Computed values

cubic CrMnRuGe (F4̄3m, cubic); DFT-r2SCAN; interband ε2 (0.5 eV): 24; interband ε2 (0.75 eV): 8.9; interband ε2 (1 eV): 7.7; interband ε2 (1.25 eV): 9.6; interband ε2 (1.5 eV): 18; interband ε2 (2 eV): 19
orthorhombic Mg₅Ir₃ (Cmmm, orthorhombic); DFT-r2SCAN; interband ε2 (3 eV): 7.4; interband ε2 (5 eV): 4.6
Y4NiRh3 (Pmmm); DFT-r2SCAN; interband ε2 (0.5 eV): 78; interband ε2 (0.75 eV): 40; interband ε2 (1 eV): 27; interband ε2 (1.25 eV): 20; interband ε2 (1.5 eV): 15; interband ε2 (2 eV): 9.0
cubic ZrCoNi₄ (F4̄3m, cubic); DFT-r2SCAN; interband ε2 (0.5 eV): 95; interband ε2 (0.75 eV): 76; interband ε2 (1 eV): 66; interband ε2 (1.25 eV): 46; interband ε2 (1.5 eV): 35; interband ε2 (2 eV): 20
tetragonal Sc₂RuZn₄ (P4/nmm, tetragonal); DFT-r2SCAN; interband ε2 (3 eV): 17; interband ε2 (5 eV): 8.3
orthorhombic Y₂ScCu₄Ge₄ (Immm, orthorhombic); DFT-r2SCAN; interband ε2 (0.5 eV): 35; interband ε2 (0.75 eV): 22; interband ε2 (1 eV): 16; interband ε2 (1.25 eV): 15; interband ε2 (1.5 eV): 20; interband ε2 (2 eV): 19
tetragonal Pd₄Cu₄Au (I4/mmm, tetragonal); DFT-r2SCAN; interband ε2 (0.5 eV): 33; interband ε2 (0.75 eV): 28; interband ε2 (1 eV): 28; interband ε2 (1.25 eV): 25; interband ε2 (1.5 eV): 23; interband ε2 (2 eV): 15
SmAuGe (P63mc); DFT-r2SCAN; interband ε2 (3 eV): 11; interband ε2 (5 eV): 9.7
monoclinic IrNb₃S₈ (C2/m, monoclinic); r2SCAN+rVV10; interband ε2 (0.5 eV): 35; interband ε2 (0.75 eV): 14; interband ε2 (1 eV): 8.3; interband ε2 (1.25 eV): 6.2; interband ε2 (1.5 eV): 8.5; interband ε2 (2 eV): 7.5
La3Cu8Zn (P3m1); DFT-r2SCAN; interband ε2 (0.5 eV): 93; interband ε2 (0.75 eV): 71; interband ε2 (1 eV): 47; interband ε2 (1.25 eV): 37; interband ε2 (1.5 eV): 31; interband ε2 (2 eV): 20
tetragonal ScMg₂Ge (P4/mmm, tetragonal); DFT-r2SCAN; interband ε2 (3 eV): 15; interband ε2 (5 eV): 10
tetragonal Co₂FeAl (P4/mmm, tetragonal); DFT-r2SCAN; interband ε2 (3 eV): 17; interband ε2 (5 eV): 6.5